DFT results

HfTaN [P3m1] was studied in DFT-r2SCAN, where its volume equals 14 Å³ per atom.
orthorhombic As3Ga2In2Sb [Amm2] was studied in DFT-r2SCAN, where its volume equals 27 Å³ per atom.
The Cu_Ni–Ni_Cu double antisite in cubic Cu3Ni [Pm-3m] (charge: 0) was studied in DFT-r2SCAN, where its energy to exchange two nearby atoms equals -0.05 eV.
rhombohedral Hf4MnS8 [R-3m] was studied in DFT-r2SCAN, where its states at Fermi level with spin-orbit coupling equals 0.28 per eV per atom and its cohesive energy with spin-orbit coupling equals 5.57 eV/atom.
Within r2SCAN with HSE06 band edges, a vacancy on the O sublattice in O3-NaO2Rh is found to have a unpaired electrons (charge 0) of 0.00, a unpaired electrons (charge -1) of 1 and a unpaired electrons (charge -2) of 2.
Within HSE03, monoclinic LiO5PV [C2/m] is found to have a largest spin moment on one atom of 1.021 μB.
Within PET-OMat-S (machine-learned potential), a Ni atom occupying a Pt lattice site (4-fold site) in orthorhombic CuGe4Pt3Y2 [C222] (1 of 9 replaced) is found to have a substitution energy of 0.6 eV.
Within DFT-r2SCAN, SrAgSn [Pnma] is found to have a unscreened plasma energy of free electrons of 3.31 eV, a least unscreened plasma energy over polarisations of 2.53 eV, a lowest plasmon of 11.38 eV, a sunlight absorbed by an opaque piece of 51 %, a daylight through a 10 nm film of 24 % and a width of hyperbolic range of 0.00 eV.
SrLaAgTe3 [P21/m] was studied in r2SCAN+rVV10, where its electrons per atom (filled shells, Ag 4d) equals 9.9, its band centre from the valence band top (filled shells, Ag 4d) equals -4.05 eV, its electrons per atom (filled shells, La 5d) equals 1.9, its electrons per atom (filled shells, La 4f) equals 0.2, its band centre from the valence band top (filled shells, La 4f) equals -1.25 eV and its electrons per atom (filled shells, Te 5s) equals 1.8.
Within DFT-HSE06, AgBr2Cl [Cm] is found to have a theoretical band gap of 1.8 eV.
Within DFT-HSE06, Sr5Se14 [P-4] is found to have a theoretical band gap of 1.5 eV.
Within DFT-r2SCAN, Ag2AlAsS4 [P1] is found to have an elastic constant (C44) of 16.1 GPa, an elastic constant (C55) of 16.6 GPa, an elastic constant (C66) of 13.9 GPa, an elastic constant (C14) of 5.0 GPa, an elastic constant (C15) of 5.6 GPa and an elastic constant (C16) of 2.0 GPa.
cubic CCoCr3GeNi [F-43m] was studied in DFT-r2SCAN, where its net magnetic moment equals 0.2 μB per atom.
VCo3 [Pm-3m] was studied in BEEF-vdW, where its density of states within about 0.4 eV of the Fermi level equals 1.000 states/eV per atom.
La2Pd2GeSb [P-6m2] was studied in DFT-r2SCAN, where its wavelength (dip in reflectance) equals 550 nm and its reflectance (dip in reflectance) equals 32 %.
tetragonal NpRa2S6 [P42/nmc] was studied in r2SCAN+rVV10, where its mean electron effective mass equals 3.70 electron masses.
Within r2SCAN+rVV10, monoclinic AuGeSe3 [P21/m] is found to have a net magnetic moment of 0.0 μB per atom.
Within r2SCAN+rVV10, tetragonal Ag2CdS4Sn [I-42m] is found to have a rms displacement at 298 K (Ag, c) of 0.201 Å, a rms displacement at 298 K (Ag, perpendicular to c) of 0.225 Å, a rms displacement at 298 K (Cd, c) of 0.170 Å, a rms displacement at 298 K (Cd, perpendicular to c) of 0.144 Å, a rms displacement at 298 K (Sn, c) of 0.120 Å and a rms displacement at 298 K (Sn, perpendicular to c) of 0.116 Å.
Within DFT-r2SCAN, the tetragonal CdCu2S4Si (105) surface [I-42m] (outermost layer S, subsurface Cu, Si, S and S, from the bulk band edges) is found to have a surface electron affinity of 3.9 eV.
orthorhombic AsBaF [Cmcm] (ε_biax = +1% in the (001) plane) was studied in SG4, where its energy relative to the unstrained cell equals 1.130 meV/atom and its mean in-plane stress, positive in tension equals 0.986 GPa.
SmNi2P2 [Fmmm] (+3% biaxial strain in the (001) plane, other dimensions held) was studied in MS0 (remark: doubtful: the run may have ended in a false, metastable or unconverged electronic or spin state), where its theoretical band gap equals 0.0 eV.
The (001) surface of BiNiO(AsO4) [P-1] (ending in half a plane of BiO over half a plane of BiO and O) was studied in r2SCAN+U, where its moment within spheres of topmost atoms (Ni) equals 1.68 μB.
Mg2SnSiN4 [I-4] was studied in MACE-MPA-0 (machine-learned potential), where its shear modulus (Hill average) equals 73.66 GPa, its Young's modulus (Hill average) equals 188.0 GPa, its elastic constant C11 equals 195.5 GPa, its elastic constant C12 equals 101.8 GPa, its elastic constant C13 equals 117.2 GPa and its elastic constant C33 equals 196.1 GPa.
Within r2SCAN+rVV10, KLiAl2I8 [P-3] is found to have an energy above hull of 20 meV/atom, a cohesive energy of 2.83 eV/atom, a density of 4.01 g/cm³ and a formation energy with spin-orbit coupling of -1.012 eV/atom.
Within AM05, tetragonal ordered AlP0.5As0.5 [P-4m2] is found to have a theoretical band gap of 1.2 eV.
monoclinic BeTe2Zn [Cm] (T/K = 600) was studied in r2SCAN+rVV10, where its lattice thermal conductivity (a) equals 6.8 W/(m K), its lattice thermal conductivity (b) equals 7.9 W/(m K) and its lattice thermal conductivity (c) equals 6.6 W/(m K).
Within r2SCAN+rVV10, C4H9NO [P21/c] is found to have a mean Bader charge (C) of 0.39 e, a mean Bader charge (H) of 0.12 e, a mean Bader charge (O) of -1.28 e and a mean Bader charge (N) of -1.36 e.
orthorhombic Al3Cu2NiYZr2 [Amm2] was studied in DFT-r2SCAN, where its states at the Fermi level per eV per atom of its element (Y 4d) equals 0.87, its states at the Fermi level per eV per atom of its element (Zr 4d) equals 1.21, its states at the Fermi level per eV per atom of its element (Ni 3d) equals 0.30, its states at the Fermi level per eV per atom of its element (Cu 3d) equals 0.17 and its states at the Fermi level per eV per atom of its element (Al 3p) equals 0.35.
Na4Br3I [I-42m] was studied in DFT-HSE06, where its theoretical band gap equals 4.9 eV.
Within DFT-r2SCAN, orthorhombic N3OZr4 [Cmmm] is found to have a mean Bader basin volume (Zr) of 11.9 Å³, a mean Bader basin volume (O) of 11.9 Å³ and a mean Bader basin volume (N) of 12.5 Å³.
Within HSE06+SOC, hole transport in B32 GaLi is found to have a Seebeck coefficient at 900 K (doping 1e+18 per cm³) of 1 μV/K, a Seebeck coefficient at 900 K (doping 1e+19 per cm³) of 2 μV/K, a Seebeck coefficient at 900 K (doping 1e+20 per cm³) of 12 μV/K and a Seebeck coefficient at 900 K (doping 1e+21 per cm³) of 36 μV/K.
Within DFT-r2SCAN, SrAg2GaS4 [I-42m] is found to have a states at the Fermi level of 0.42 per eV per atom.